{"compound": "Cu3Ta7O19", "space_group": "P6_3/m, #176", "method": "PBEsol", "net moment [μB/formula unit]": 0.00}
{"compound": "NaInW2O8", "space_group": "P2/c, #13", "method": "HSE06", "net moment [μB/formula unit]": 0.00}
{"compound": "Ca2YNbO6", "space_group": "R3, #146", "method": "r2SCAN", "net moment [μB/formula unit]": 0.00}
{"compound": "α-Si3N4", "space_group": "P31c, #159", "method": "r2SCAN+rVV10", "net moment [μB/formula unit]": 0.00}
{"compound": "VN2F4", "space_group": "P2/m, #10", "method": "r2SCAN+U+rVV10", "net moment [μB/formula unit]": 1.00}
{"compound": "KBa2Co3O6", "space_group": "Fmm2, #42", "method": "r2SCAN", "remark": "another spin order may be lower", "net moment [μB/formula unit]": 2.2}
{"compound": "Sc3SeS2", "space_group": "Immm, #71", "method": "r2SCAN+rVV10", "net moment [μB/formula unit]": 0.00}
{"compound": "MgInCrO4", "space_group": "Imma, #74", "method": "r2SCANh", "net moment [μB/formula unit]": 0.00}
{"compound": "Ni2O3", "space_group": "R-3c, #167", "method": "r2SCAN+U", "net moment [μB/formula unit]": 2.0}
{"compound": "NbNi4", "space_group": "Imma, #74", "method": "r2SCAN", "net moment [μB/formula unit]": 0.00}
{"compound": "Sc7Zr11HgB34Bi", "space_group": "P3m1, #156", "method": "PBEsol", "net moment [μB/formula unit]": 0.00}
{"compound": "Fe3PtPdNi", "space_group": "Pmm2, #25", "method": "PBE", "remark": "another spin order may be lower", "net moment [μB/formula unit]": 9.90}